DFT results

CuVTe2 (P21/m, monoclinic) by r²SCAN + SOC -> magnetic hardness parameter 3.12, theoretical (BH)_max 13 kJ/m³, spin magnetization μ₀M 0.25 T
La2Mn2Co15 (R-3m, rhombohedral) by r²SCAN + SOC -> magnetic hardness parameter 0.83, theoretical (BH)_max 415 kJ/m³, spin magnetization μ₀M 1.44 T